Computed values

- tetragonal LaSbO4 (I41/a, tetragonal): r2SCAN+D3(BJ)-ATM unit-cell volume (24 atoms) 342.4 Å³
- monoclinic K3Dy2TmSe6 (C2/m, monoclinic): r2SCAN+rVV10 unit-cell volume 674.9 Å³, number of atoms in the cell 24, volume per atom 28.12 Å³
- monoclinic GaBiS2 (P2/c, monoclinic): PBEsol unit-cell volume 177.4 Å³, number of atoms in the cell 8
- monoclinic Rh2AgCu3 (Pm, monoclinic): RPBE unit-cell volume (Z = 1) 85.37 Å³, volume per atom 14.23 Å³
- orthorhombic Rb2SnCl2F2 (Pnma, orthorhombic): r2SCAN+rVV10 unit-cell volume 752.9 Å³, number of atoms in the cell 28
- trigonal Mg4NiZnGe2 (P-3m1, trigonal): PBE unit-cell volume (Z = 2) 304.5 Å³
- tetragonal BaBiS2F (P4/nmm, tetragonal): PBE+D3(BJ) unit-cell volume (10 atoms) 244.2 Å³
- monoclinic Ta8NbV5 (Pm, monoclinic): r2SCAN unit-cell volume 230.1 Å³, number of atoms in the cell 14
- HfTiF8 (C2/c): r2SCAN+rVV10 unit-cell volume 488.4 Å³, number of atoms in the cell 40
- monoclinic ScPO4 (P21/c, monoclinic): r2SCAN unit-cell volume (12 atoms) 110.8 Å³
- tetragonal Ag2AsPN4 (I-4, tetragonal): r2SCAN unit-cell volume (Z = 2) 190.1 Å³
- cubic double perovskite Ba2YTaO6: PBE unit-cell volume 616.0 Å³, number of atoms in the cell 40
- monoclinic PNO2F6 (C2/m, monoclinic): r2SCAN+D3(BJ) unit-cell volume (Z = 2) 233.3 Å³
- monoclinic In2O3 (C2/m, monoclinic): PBEsol unit-cell volume 264.5 Å³, number of atoms in the cell 20
- orthorhombic TiVB2 (Amm2, orthorhombic): PBEsol unit-cell volume 76.67 Å³, number of atoms in the cell 8
- rhombohedral CdZn3Se4 (R3m, rhombohedral): Stillinger-Weber (force field) unit-cell volume (hexagonal axes) 574.1 Å³, number of formula units Z 3
- Zr2ZnC (Cmcm): r2SCAN unit-cell volume 261.9 Å³, number of formula units Z 4
- monoclinic Bi7O5F11 (C2, monoclinic): BEEF-vdW (remark: it relaxed far from the starting structure) unit-cell volume 736.0 Å³, number of atoms in the cell 46
- cubic Fe4Co8Ge3Si (Pm-3m, cubic): r2SCAN unit-cell volume 183.0 Å³, number of formula units Z 1
- tetragonal TiZnSb (P4/nmm, tetragonal): LDA unit-cell volume (Z = 2) 108.6 Å³
- tetragonal MgPb3S2SeTe (I4mm, tetragonal): PET-OMat-S (machine-learned potential) unit-cell volume 919.8 Å³, number of formula units Z 4
- monoclinic Mn4FeGa (C2/m, monoclinic): PET-OMat-S (machine-learned potential) unit-cell volume (12 atoms) 143.7 Å³
- orthorhombic Ca4SiSBr2 (Cccm, orthorhombic): r2SCAN+rVV10 unit-cell volume 851.8 Å³, number of formula units Z 4
- Sn2Ge5Si (R3m): r2SCAN unit-cell volume (hexagonal axes) 609.8 Å³, number of formula units Z 3